Ca1 O4 Sr1 Ti1 in Cmcm was studied in DFT (r2SCAN), where its ΔHf equals -3.37 eV per atom. Within DFT (r2SCAN), Ba5 O21 Yb8 Zn4 in I4/m is found to have a ΔHf of -2.93 eV per atom. Within DFT (r2SCAN), Gd1 Lu7 O12 in I212121 is found to have a ΔHf of -3.84 eV per atom. Within DFT (r2SCAN), As2 O8 Sr3 in R-3m is found to have a ΔHf of -2.52 eV per atom. Measurements on it find a formation enthalpy of -800.7 kcal/mol, or -2.671 eV/atom (single crystal, 298 K). Ti2C in P42/mnm was studied in DFT (r2SCAN), where its ΔHf equals -0.73 eV per atom. Within r2SCAN+rVV10, LuPtP in F-43m is found to have a ΔHf of -1.07 eV per atom. Within DFT (r2SCAN), W7Mo5 in Cmmm is found to have a ΔHf of 0.00 eV per atom. Within DFT (r2SCAN), F6 Pd1 Ra1 Sr1 in Aea2 is found to have a ΔHf of -3.23 eV per atom.